compound; symmetry; functional; result
Sc4Ru3Al; P4/mmm; r²SCAN; "states at the Fermi level per eV per atom of its element (Sc 3d) 0.48; states at the Fermi level per eV per atom of its element (Ru 4d) 0.38; states at the Fermi level per eV per atom of its element (Al 3p) 0.53"
Au3Sn4As; Cmmm; r²SCAN; "states at the Fermi level per eV per atom of its element (Au 5d) 0.081; states at the Fermi level per eV per atom of its element (Sn 5s) 0.089; states at the Fermi level per eV per atom of its element (Sn 5p) 0.47; states at the Fermi level per eV per atom of its element (As 4s) 0.034; states at the Fermi level per eV per atom of its element (As 4p) 0.42"
HfRuGe2; Pbam; r²SCAN; "states at the Fermi level per eV per atom of its element (Hf 5d) 0.57; states at the Fermi level per eV per atom of its element (Ru 4d) 0.56; states at the Fermi level per eV per atom of its element (Ge 4s) 0.017; states at the Fermi level per eV per atom of its element (Ge 4p) 0.12"
NdCuSi; P63/mmc; r²SCAN; "states at the Fermi level per eV per atom of its element (Nd 5d) 0.85; states at the Fermi level per eV per atom of its element (Cu 3d) 0.079; states at the Fermi level per eV per atom of its element (Si 3p) 0.21"
Ba2AlSn2; Ibam; r²SCAN; "states at the Fermi level per eV per atom of its element (Ba 5d) 0.32; states at the Fermi level per eV per atom of its element (Al 3p) 0.043; states at the Fermi level per eV per atom of its element (Sn 5s) 0.012; states at the Fermi level per eV per atom of its element (Sn 5p) 0.86"
CoCuZnGa; P4mm; r²SCAN; "states at the Fermi level per eV per atom of its element (Co 3d) 0.67; states at the Fermi level per eV per atom of its element (Cu 3d) 0.083; states at the Fermi level per eV per atom of its element (Zn 3d) 0.013; states at the Fermi level per eV per atom of its element (Ga 4s) 0.054; states at the Fermi level per eV per atom of its element (Ga 4p) 0.22"
argentous fluoride; P21/m; r²SCAN; "states at the Fermi level per eV per atom of its element (Ag 4d) 0.044; states at the Fermi level per eV per atom of its element (F 2p) 0.021"
Pt3Au7; C2/m; r²SCAN; "states at the Fermi level per eV per atom of its element (Pt 5d) 0.55; states at the Fermi level per eV per atom of its element (Au 5d) 0.15"
CaYGa4; I-4m2; r²SCAN; "states at the Fermi level per eV per atom of its element (Ca 3d) 0.41; states at the Fermi level per eV per atom of its element (Y 4d) 0.93; states at the Fermi level per eV per atom of its element (Ga 4s) 0.017; states at the Fermi level per eV per atom of its element (Ga 4p) 0.34"
CuMnAm2O6; P21/c; r²SCAN+U; "states at the Fermi level per eV per atom of its element (Cu 3d) 0.32; states at the Fermi level per eV per atom of its element (Mn 3d) 0.16; states at the Fermi level per eV per atom of its element (Am 6d) 0.014; states at the Fermi level per eV per atom of its element (Am 5f) 0.66; states at the Fermi level per eV per atom of its element (O 2p) 0.080"
La3Mg11; Immm; r²SCAN; "states at the Fermi level per eV per atom of its element (La 5d) 1.58; states at the Fermi level per eV per atom of its element (La 4f) 0.090"
Mg2CuAg; Fm-3m; r²SCAN; "states at the Fermi level per eV per atom of its element (Cu 3d) 0.052; states at the Fermi level per eV per atom of its element (Ag 4d) 0.026"
Sc2Ni3Ga5; Cmc21; r²SCAN; "states at the Fermi level per eV per atom of its element (Sc 3d) 0.59; states at the Fermi level per eV per atom of its element (Ni 3d) 0.36; states at the Fermi level per eV per atom of its element (Ga 4s) 0.034; states at the Fermi level per eV per atom of its element (Ga 4p) 0.27"
La2AuO4; Cmce; r²SCAN; "states at the Fermi level per eV per atom of its element (La 5d) 0.005; states at the Fermi level per eV per atom of its element (La 4f) 0.002; states at the Fermi level per eV per atom of its element (Au 5d) 0.24; states at the Fermi level per eV per atom of its element (O 2p) 0.058"
LaFe2Al8; Pbam; r²SCAN; "states at the Fermi level per eV per atom of its element (La 5d) 0.25; states at the Fermi level per eV per atom of its element (La 4f) 0.12; states at the Fermi level per eV per atom of its element (Fe 3d) 0.53; states at the Fermi level per eV per atom of its element (Al 3p) 0.12"
Y2Ni4Ga3Si; P-4m2; r²SCAN; "states at the Fermi level per eV per atom of its element (Y 4d) 0.65; states at the Fermi level per eV per atom of its element (Ni 3d) 0.44; states at the Fermi level per eV per atom of its element (Ga 4s) 0.046; states at the Fermi level per eV per atom of its element (Ga 4p) 0.41; states at the Fermi level per eV per atom of its element (Si 3p) 0.27"